Simulation summary

Mo<sub>2</sub>N(001) (I4<sub>1</sub>/amd) on a W(100) (Im-3m) substrate, coincidence cell 4 was studied in r²SCAN+rVV10, where its interface separation energy equals 7.02 J/m2, its shortest interatomic distance across the interface equals 2.00 angstrom and its contact potential difference V<sub>CPD</sub> equals -0.962 eV.

AgYTe<sub>2</sub>(100) (P-42<sub>1</sub>m) on a Ga<sub>2</sub>O<sub>3</sub>(10-11) (R-3c) substrate was studied in r²SCAN+rVV10, where its interface separation energy equals 1.10 J/m2, its shortest interatomic distance across the interface equals 2.11 angstrom and its interface dipole barrier equals 0.69 eV.

Within r²SCAN+rVV10, MoO<sub>2</sub>(010) (P2<sub>1</sub>/c) on a MoP(0001) (P-6m2) substrate is found to have an interface separation energy of 3.56 J/m2, a shortest interatomic distance across the interface of 1.95 angstrom and a contact potential difference V<sub>CPD</sub> of 1.89 eV.

Within r²SCAN+rVV10, CuPd(110) on Ca-ended CaZrO3(010) (orthorhombic perovskite structure) (remark: this method failed a lab check: a work of adhesion's change between two substrates) is found to have a work of interfacial separation per unit area of 1.18 J/m2, a metal–substrate work of adhesion W<sub>a</sub> (not exceeding 2σ_metal) of 1.18 J/m2 and a wetting angle of 113 deg.

Within r²SCAN+rVV10, Al(110) (Fm-3m) on an AlAs(110) (F-43m) substrate (remark: this method failed a lab check: work of separation) is found to have an interface separation energy of 1.15 J/m2.

Cr(110) on a CrB-structured NbB(111) substrate was studied in r²SCAN+rVV10, where its work of interfacial separation per unit area equals 4.22 J/m2, its metal–substrate work of adhesion W<sub>a</sub> (not exceeding 2σ_metal) equals 4.22 J/m2, its wetting angle equals 70 deg and its interfacial separation equals 1.81 angstrom.

Within r²SCAN+rVV10, Mo(110) on a SiO<sub>2</sub>(100) (rutile type) substrate (remark: this method failed a lab check: a work of adhesion's change between two substrates) is found to have a work of interfacial separation per unit area of 0.940 J/m2, a metal–substrate work of adhesion W<sub>a</sub> (not exceeding 2σ_metal) of 0.938 J/m2 and a wetting angle of 136 deg.

Within r²SCAN+rVV10, Pna21 ZnCl2(010) on P63/mmc InGaO3(10-10) is found to have an interface separation energy of 0.708 J/m2, a shortest interatomic distance across the interface of 1.92 angstrom and an interface dipole barrier of 0.499 eV.